When rock-salt ScSb (Fm3̄m) is calculated with r2SCAN+rVV10, the absolute Raman scattering efficiency of the strongest line is 0 ×10⁻⁹ per cm per sr and the Raman efficiency (total) is 0 ×10⁻⁹ per cm per sr.